Simulation summary

r2SCAN meta-GGA gives a Na interstitial defect (Na_i) in AlTaO4 in No. 12 (remark: may include the filling of a band) a Na binding energy (one added atom) of -0.06 eV and an insertion voltage for a single Na atom of -0.06 V.